Crystal, Symmetry, Theory, First-order pressure coefficient of the electronic gap [meV/GPa], Computed dE_g/d ln V [eV], Computed V(∂E_g^dir/∂V) [eV], Bulk modulus (K) [GPa]
trigonal CuLuS₂, "P3m1, #156", r2SCAN meta-GGA, -30.0, 2.52, -2.68, 84.1
monoclinic WTe₃O₁₂, "P2, #3", r2SCAN meta-GGA, 68.4, -4.92, -4.37, 71.9